Computed values

| Formula | Space group | Functional | Formation energy from the elements [eV/atom] | experiment |
|---|---|---|---|---|
| Cs2 F6 Pb1 | P3̄m1 | r2SCAN meta-GGA | -2.66 | - |
| C16H15ClN2OS | P-1 | r²SCAN+rVV10 | -0.10 | - |
| Na1 Se2 Ti1 | C2/c | r2SCAN meta-GGA | -1.30 | - |
| CrNi3 | Pmmn | GGA-PBEsol | -0.02 | - |
| N2 Sn1 Ti4 | Cmcm | r2SCAN meta-GGA | -1.25 | - |
| SrNi₂(PO₄)₂·2H₂O | C2/m | r²SCAN+U | -2.02 | - |
| Cr3 S12 Sc2 | C2/m | r2SCAN meta-GGA | -0.92 | - |
| pyrochlore calcium pyroantimonate | - | r2SCAN meta-GGA | -2.33 | - |
| MoAl4C3 | R3m | r2SCAN meta-GGA | -0.11 | - |
| Nb1 Rh1 | P4/mmm | r²SCAN+rVV10 | -0.45 | - |
| Pd5 Te2 | C2/m | r2SCAN meta-GGA | -0.27 | - |
| Cr1 Ga1 V4 | C2/m | r2SCAN meta-GGA | -0.07 | - |
| antifluorite magnesium stannide | - | r2SCAN meta-GGA | -0.26 | formation enthalpy -80.4 kJ/mol (298 K, derived from thermodynamic data) |
| N5 Y4 Zr1 | I4/m | r²SCAN-L | -1.93 | - |
| Cs2 H5 K1 O1 Zr1 | I4mm | r2SCAN meta-GGA | -0.78 | - |
| Sc2NiIn8 | P4/mmm | r2SCAN meta-GGA | -0.34 | - |